We ran r2SCAN+rVV10 on a 2D sheet of tetragonal cadmium chloride (CdCl₂) (space group No. 115) (2-layer) (remark: doubtful: the cell may not be fully relaxed) and found that its cleaving energy is 0.22 J m⁻².
We ran PET-OMat-S+D3(BJ) (machine-learned potential) on a 2D sheet of monoclinic ZrSnS₄ (space group No. 10) (3-layer) and found that its cleaving energy is 0.38 J m⁻².
We ran PBE+D3(BJ) on a 2D sheet of 1T-titanium diselenide (5-layer) and found that its cleaving energy is 0.62 J m⁻².
When a 2D sheet of rhombohedral tungsten disulfide (2-layer) is calculated with PET-OMAD-S+D3(BJ) (machine-learned potential), the cleaving energy is 0.95 J m⁻².
We ran r2SCAN+rVV10 on a 2D sheet of monoclinic MgP₂SnS₆ (space group No. 5) (1 ML) and found that its cleaving energy is 0.23 J m⁻².
We ran rev-vdW-DF2 on a 2D sheet of 2H-tungsten ditelluride (2-layer) and found that its cleaving energy is 0.36 J m⁻².
We ran PBE+D3(BJ) on a 2D sheet of trigonal LiTa₂S₄ (space group No. 164) (2-layer) and found that its cleaving energy is 0.63 J m⁻².
When a 2D sheet of monoclinic BiSbSe₃ (space group No. 8) (2-layer) is calculated with CHGNet 0.3.0+D3(BJ) (machine-learned potential), the cleaving energy is 0.47 J m⁻².
We ran rev-vdW-DF2 on a 2D sheet of monoclinic ordered WS₁.₅Se₀.₅ (space group No. 8) (2-layer) and found that its cleaving energy is 0.44 J m⁻².
When a 2D sheet of monoclinic MoSeTe (space group No. 11) (3-layer) is calculated with PBE+D3(BJ), the cleaving energy is 0.56 J m⁻².
When a 2D sheet of tetragonal barium tetrafluorostannate (1 ML) is calculated with r2SCAN+D3(BJ), the cleaving energy is 0.29 J m⁻².
When a 2D sheet of hexagonal MoPI (space group No. 186) (1 ML) is calculated with rev-vdW-DF2, the cleaving energy is 0.93 J m⁻².
We ran LDA on a 2D sheet of Janus PtSSe (space group No. 156) (2-layer) and found that its cleaving energy is 0.42 J m⁻².
When a 2D sheet of hexagonal LiC₁₂ (space group No. 191) (1 ML) is calculated with PET-MAD-S 1.6 (machine-learned potential) (remark: doubtful: it includes the strain energy of another functional's geometry), the cleaving energy is 0.22 J m⁻².
We ran PET-OMat-S+D3(BJ) (machine-learned potential) on a 2D sheet of monoclinic germanium phosphide (GeP) (space group No. 12) (2-layer) and found that its cleaving energy is 0.45 J m⁻².
We ran PBE+D3(BJ) on a 2D sheet of orthorhombic ordered Hf₀.₂₅Ti₀.₇₅NCl (space group No. 35) (2-layer) and found that its cleaving energy is 0.28 J m⁻².